Simulation summary

[DFT-LDA] Li2SeI6 [R-3]: calculated energy band gap = 1.64 eV
[HSE06 hybrid DFT] NaYCl4 [P-1]: calculated energy band gap = 5.81 eV
[PBEsol+DMFT] Mn6Co5Ni [Immm], (001) slab, 6.0 Å film: calculated energy band gap = 0.00 eV
[r2SCAN meta-GGA] KIO2F2 [Pca2_1]: calculated energy band gap = 4.75 eV
[TASK] Si2H7NS [Cc], +1.5% biaxial strain in the (001) plane, other dimensions held: calculated energy band gap = 4.26 eV
[DD-PBE0] KTlS5 [Cm]: calculated energy band gap = 2.77 eV
[HSE06 hybrid DFT] Mn5SnO12 [C2/m]: calculated energy band gap = 3.02 eV
[r2SCAN meta-GGA] CdHOBr [P63mc]: calculated energy band gap = 2.17 eV